Computed values

MnHoO3 [P63cm, hexagonal] was studied in MS2, where its bulk elastic modulus equals 174 GPa.